Simulation summary

crystal, symmetry, functional, unit cell volume [Å³], number of formula units Z, volume per atom [Å³]
ScIrRhAl, I-4m2, PBEsol, 117.1, 2, 14.64